Computed values

- ClO2SbSr [P2_1/m]: r²SCAN+rVV10 unit cell volume 208.8 Å³, number of formula units Z 2
- Ir4Ni [R-3m]: PBEsol unit cell volume (hexagonal axes) 201.5 Å³, number of formula units Z 3
- As2SSe2 [R-3m]: r²SCAN+D3(BJ) volume of the conventional unit cell (hexagonal axes) 329.4 Å³, number of atoms in the cell 15, volume per atom 21.96 Å³
- HgZnS2 [Pmn21]: PET-MAD-S 1.6 (machine-learned potential) unit cell volume 180.4 Å³, number of formula units Z 2
- Co2RuSi3Ti3 [Cm]: r²SCAN volume of the conventional unit cell (Z = 2) 268.8 Å³
- Co3Cu3Sn2 [R-3m]: MACE-MPA-0 (machine-learned potential) unit cell volume (hexagonal axes) 322.9 Å³, number of formula units Z 3
- Cu3S2Se2Ta [Cmm2]: PET-OMat-S (machine-learned potential) volume of the conventional unit cell 354.6 Å³, number of atoms in the cell 16
- CuHfMgRu [F-43m]: LDA unit cell volume 241.3 Å³, number of atoms in the cell 16
- Cd2InN [Cmcm]: PET-MAD-S 1.6 (machine-learned potential) (remark: doubtful: it relaxed to a cell whose proportions differ from the given one's by over 8%) unit cell volume (16 atoms) 305.1 Å³
- B2 TiZn [Pm-3m]: PBE cell volume V 30.99 Å³, number of atoms in the cell 2
- Cu4GaPd7 [P-3m1]: r²SCAN volume of the unit cell 164.8 Å³, number of formula units Z 1
- RbCuF3 [Pm-3m]: SevenNet-0 (machine-learned potential) conventional cell volume (5 atoms) 70.83 Å³
- CSSc4Te2 [P2/m]: r²SCAN conventional cell volume (Z = 1) 159.4 Å³
- MoSi4W [Cmmm]: MACE-MPA-0 (machine-learned potential) unit-cell volume 162.4 Å³, number of atoms in the cell 12
- CIn2KP [P4mm]: TPSS cell volume (5 atoms) 130.0 Å³
- Mg2O3Sr [Immm]: PET-OMAD-S (machine-learned potential) unit-cell volume 146.0 Å³, number of atoms in the cell 12, volume per atom 12.17 Å³
- AlMoO6Sb [P-31c]: r²SCAN unit-cell volume (18 atoms) 189.4 Å³
- Cd2STe2Zn [Imm2]: Stillinger-Weber (force field) volume of the unit cell 345.2 Å³, number of atoms in the cell 12, volume per atom 28.77 Å³
- Co7Sn [Fm-3m]: LDA volume of the unit cell (Z = 4) 354.3 Å³, volume per atom 11.07 Å³
- F4FeLi2 [P2_1/c]: r²SCAN+U unit cell volume (Z = 2) 137.1 Å³, volume per atom 9.790 Å³
- BeGe2MgP3Sb [P1]: r²SCAN-L unit cell volume 172.1 Å³, number of formula units Z 1, volume per atom 21.52 Å³
- B2EuIr2 [Fddd]: PBE+U unit cell volume 616.0 Å³, number of formula units Z 8
- InSe3Y [P2_1/m]: PBEsol unit cell volume 292.8 Å³, number of formula units Z 2, volume per atom 29.28 Å³
- CGeMoSn [P-4m2]: r²SCAN+rVV10 conventional cell volume (8 atoms) 150.7 Å³
- GePtSiY [Amm2]: PBEsol cell volume 590.9 Å³, number of atoms in the cell 32
- FeRe2 [I4/mmm]: r²SCAN unit cell volume (Z = 2) 82.86 Å³, volume per atom 13.81 Å³
- Ba4Cu3Ga [Pmm2]: r²SCAN volume of the unit cell 259.8 Å³, number of formula units Z 1, volume per atom 32.47 Å³
- OSn2 [P4_2/mnm]: HISS unit cell volume (6 atoms) 128.2 Å³, volume per atom 21.36 Å³
- Ba4S4SeTe3 [Cm]: HSE06+D3 volume of the conventional unit cell 785.9 Å³, number of formula units Z 2
- Ac2Lu2STe5 [Cm]: HSE06 unit cell volume 657.6 Å³, number of atoms in the cell 20
- GeMgSi [Cmcm]: r²SCAN volume of the conventional unit cell (12 atoms) 226.4 Å³
- FeGePb [P4/mbm]: MACE-MPA-0 (machine-learned potential) conventional cell volume 227.3 Å³, number of atoms in the cell 12